Simulation summary

Calculations on SnSiO4 [Immm] with MACE-MPA-0 (machine-learned potential) yield a unit cell volume of 495.2 Å³ and a number of atoms in the cell of 48.
With GGA-PBEsol, we obtain for K2ZnZrS4 [P2/m, #10] a volume of the conventional unit cell of 177.4 Å³ and a number of formula units Z of 1.
With PET-OMat-S (machine-learned potential), we obtain for MgCl2 [I-42d, #122] a unit cell volume (Z = 4) of 399.9 Å³.
Calculations on MgPt4Al4 [R-3m, #166] with GGA-PBE yield a volume of the unit cell (hexagonal axes) of 430.4 Å³, a number of atoms in the cell of 27 and a volume per atom of 15.94 Å³.